Formula & Symmetry & Theory & Result \\
\hline
Mg3Ti5N8 & R-3m & r²SCAN & unit-cell volume (hexagonal axes) 461.8 Å³; number of formula units Z 3 \\
Hg2Zn6SeSTe6 & Cm & HSE06 & unit-cell volume (32 atoms) 914.6 Å³ \\
SnGeSe2 & Pmn2_1 & r2SCAN+rVV10 & unit cell volume 203.1 Å³; number of formula units Z 2 \\
AgBiO2 & P4mm & PBE+D3(BJ) & unit-cell volume 60.58 Å³; number of atoms in the cell 4 \\
Sc2Te & I4/mmm & HSE06 & unit cell volume 269.9 Å³; number of atoms in the cell 12; volume per atom 22.49 Å³ \\
Mg3ZnMo4O16 & C2 & HSE06 & unit cell volume 522.5 Å³; number of formula units Z 2; volume per atom 10.89 Å³ \\
TiGeO4 & I4_1/a & HSE06 & unit cell volume 225.0 Å³; number of formula units Z 4 \\
Sc2InGaN4 & C2/m & PBEsol & unit cell volume 177.3 Å³; number of formula units Z 2 \\